Calculated properties

Within r2SCAN meta-GGA, Mn5 Pd4 Sn3 (I4/mmm, tetragonal) is found to have a unit cell volume of 392.4 Å³ and a number of formula units Z of 2.
Within DFT (PBEsol), C4 Mo2 Si1 Ti1 (P3m1, trigonal) is found to have a volume of the conventional unit cell of 96.78 Å³, a number of formula units Z of 1 and a volume per atom of 12.10 Å³.
Within CHGNet 0.3.0 (machine-learned potential), Ba2 O6 Re1 W1 (Fm-3m, cubic) is found to have a volume of the unit cell (40 atoms) of 568.6 Å³.
Within r2SCAN meta-GGA, Ag2 Ga5 Zn2 (P-1, triclinic) is found to have a unit cell volume of 155.9 Å³, a number of formula units Z of 1 and a volume per atom of 17.32 Å³.